Mn7Co in No. 225
functional: BLYP
remark: doubtful
total magnetic moment: 0.01 μB/formula unit